First-principles data

At the LDA level, HfZrW2C2N2 in C2/m shows a N(E) within ~0.4 eV of E_F of 0.428 states/eV per atom.
According to r2SCAN, Hf4PtAg in P4/mmm has an avg. Bader charge (Pt) of -1.84 e and an avg. Bader charge (Ag) of -1.18 e.
At the PBEsol level, Au₂Bi₃ intermetallic in P6₃/mmc shows an elastic stiffness constant C33 of 106.2 GPa, an elastic stiffness constant C44 of 8.54 GPa, a Poisson's ratio (Voigt–Reuss–Hill average) of 0.452, a v_L (polycrystal) of 2.684 km s⁻¹, a v_t (polycrystal) of 0.797 km s⁻¹ and a θ_D from elastic constants of 90.44 K.
According to r2SCAN, Ta3W in P4/mmm has a shear modulus μ of 69.9 GPa, an E of 190 GPa, a Poisson's ratio σ of 0.36, a crystallographic density D_x of 17.3 g/cc, an incompressibility K of 229 GPa and a Ranganathan–Ostoja-Starzewski anisotropy index of 0.00.
At the r2SCAN level, MgIr₂Sn₂ intermetallic in P3̄m1 shows a ρ_0λ along c of 19.96 10⁻¹⁶ Ω m².
According to r2SCAN, Ba2HFBr2 in P-4m2 has a cell volume per atom of 25.4 Å³ per atom.
As measured, CdF2 (Fm-3m) has a band gap of 8.0 eV (cubic fluorite). At the HISS+SOC level, cubic cadmium fluoride shows a computed energy gap of 6.38 eV.
At the r2SCAN level, Ga₃FeZn₈O₉N₃ in P1 shows a compression modulus of 155 GPa.
According to r²SCAN+rVV10 with HSE06 band edges, P6/mmm YCu5(11-21) on Pnma BeAl2O4(010) (remark: this method failed a lab check: a barrier's change between two metals on one substrate) has an n-type barrier height of 3.28 eV and a p-type barrier height of 5.13 eV.
At the r²SCAN+rVV10 level, C₁₂H₂₄INaO₆ in R3̄ shows a vibrational Helmholtz energy A_vib at 50 K of 230 meV per atom, a vibrational Helmholtz energy A_vib at 100 K of 228 meV per atom, a vibrational Helmholtz energy A_vib at 200 K of 223 meV per atom, a vibrational Helmholtz energy A_vib at 298 K of 214 meV per atom, a vibrational Helmholtz energy A_vib at 600 K of 170 meV per atom and a vibrational Helmholtz energy A_vib at 1000 K of 77 meV per atom.
At the r²SCAN + spin-orbit coupling level, TiV₂Ga₂ intermetallic in P4/mbm shows an orbital moment μ_L of Ti for spins parallel to the c axis of -0.006 μB, an orbital moment μ_L of V for spins parallel to the c axis of -0.021 μB, a Ti orbital moment for magnetization along the a axis of -0.005 μB and a V orbital moment for magnetization along the a axis of -0.022 μB.
At the r²SCAN+rVV10 level, Bi₂Sc₄SbSe in P2/m shows a bare conduction-electron plasma energy E_p of 3.34 eV, a lowest of the three principal unscreened plasma energies of 3.20 eV, a lowest plasmon energy of 15.93 eV, a fraction of incident sunlight absorbed by an opaque specimen of 58 %, a visible light transmission (VLT) through a 10 nm film of 32 % and a spectral width of the hyperbolic regime of 0.00 eV.
At the r²SCAN+rVV10 level, the sodium strontium yttrium selenide NaSr₂YSe₄ in P2/m shows a ΔE_hull of 51 meV per atom, a cohesive energy (E_coh) of 4.66 eV atom⁻¹ and a crystallographic density D_x of 4.56 g/cc.
According to r²SCAN+rVV10 shifted to the HSE06 gap, Rb2La2US6 in C2/m has a n(0) of 2.02, a clamped-ion dielectric permittivity ε(∞) of 4.09, a refractive index at a wavelength of 589 nm of 2.09, an optical anisotropy Δn in the long-wavelength limit of 0.150, a birefringence at 589 nm of 0.178 and a threshold energy for direct absorption of 1 per micrometer of 3.47 eV.
According to r²SCAN+rVV10, amorphous Si79Al11Zn10 oxide (remark: a learned potential made the glass; the cells have voids) has a mass density ρ_m of 2.48 g/cc.
According to r²SCAN+rVV10, TcP₃(100) on an InSe(0001) (P6̄m2) substrate has a work of separation of 0.27 J m-2, a shortest interatomic distance across the interface of 3.22 angstrom and an interfacial dipole of 0.10 eV.
At the r2SCAN level, Sc₆Ge₂SbSe₃ in C2/m shows a shear modulus μ of 51.2 GPa, an E of 126 GPa, a Poisson's ratio σ of 0.23, a crystallographic density D_x of 4.95 g/cc, an incompressibility K of 78.3 GPa and a Ranganathan–Ostoja-Starzewski anisotropy index of 0.32.
At the r2SCAN level, the (010) surface of zinc chromium nitride Zn₂CrN₃ in Cmc2₁ shows a work function Φ of 4.33 eV.
At the r2SCAN level, Cu₂AgSbS₄ in I4̄2m shows a silver 4d density of states at the Fermi energy per eV per silver atom of 0.001, a copper 3d density of states at the Fermi energy per eV per copper atom of 0.005, an antimony 5s density of states at the Fermi energy per eV per antimony atom of 0.00, an antimony 5p density of states at the Fermi energy per eV per antimony atom of 0.00 and a sulfur 3p density of states at the Fermi energy per eV per sulfur atom of 0.003.
In experiments on NaI (Fm-3m), the formation enthalpy is -287.8 kJ/mol, or -1.491 eV/atom (298 K). At the B3LYP level, sodium iodide in Fm3̄m shows a ΔH_f of -1.48 eV atom⁻¹.
According to r²SCAN+U, the thallium iron fluoride TlFeF₃ in Cmmm has a maximum magnetic moment on an individual atom of 3.49 μB, a saturation magnetic polarisation J_s of 0.00 T and a magnetic energy difference ΔE = E_other − E_FM (lowest-energy other order) of -35 meV per magnetic atom.
At the r2SCAN level, the (101̄0) surface of YRh₂Sn intermetallic in P6₃/mmc (3.8 Å thick) shows an average nearest-neighbor distance of 2.568 angstrom, an extent of the slab's atomic coordinates along the surface normal of 2.177 angstrom and a separation of the closest pair of atoms of 2.543 angstrom.
According to PBEsol+DMFT, Ru_Co in Heusler AlCo₂Ta (1 in every 16 substituted) has a largest local d moment surviving at long times in the paramagnet of 0.722 μB and a maximum instantaneous local moment of a d shell of 1.497 μB.
According to MACE-MPA-0 (machine-learned potential), CV₂ in P3̄m1 has a lowest zone-center optical phonon frequency (negative if imaginary) of 193.9 cm⁻¹.
At the PET-OMat-S (machine-learned potential) level, the (100) surface of TiPt₄ intermetallic in Imma (7.9 Å thick) shows a specific surface energy of 2.02 J m-2.
According to r²SCAN+rVV10, KCuInCl5 in C2/c has a minimum copper–chlorine bond distance d_min of 2.27 angstrom, a minimum indium–chlorine bond distance d_min of 2.53 angstrom and a minimum potassium–chlorine bond distance d_min of 3.06 angstrom.
At the LDA level, magnesium selenide in R3m shows a cell volume per atom of 25.3 Å³ per atom.
According to r²SCAN+rVV10, Cs2KSnBr6 in I4/m has an in-plane (ab) electron effective mass of 3.5 mₑ and a m_e*[001] of 4.6 mₑ.
At the r2SCAN level, the gadolinium titanium oxide Gd₂TiO₅ in P2₁/c shows an electron effective mass m_n* (density of states) of 2.6 mₑ, an effective density of states for electrons at T = 300 K of 1.1e+20 cm⁻³, a ΔE to next CB (same spin) of 0.01 eV, an effective mass of holes of 6.4 mₑ, a hole DOS mass m_dh of 8.8 mₑ and a VB effective density of states at 300 K of 6.5e+20 cm⁻³.
According to r2SCAN, BaNiRhCu in R3m has a Re ε_r at 633 nm wavelength of -1.2 and an imaginary dielectric function ε_2(633 nm) of 18.
At the r2SCAN level, the potassium thallium cadmium fluoride KTlCdF₆ in P312 shows an in-plane (ab) electron effective mass of 0.72 mₑ and a m_e*[001] of 0.99 mₑ.
According to r2SCAN, Hf₂ZrCu₆ intermetallic in P6/mmm has a ΔH_f of -0.14 eV atom⁻¹.